{"formula": "Li2AuGa", "sg": "F-43m", "xc": "r2SCAN", "unit cell volume (Z = 4) [Å³]": 235.0}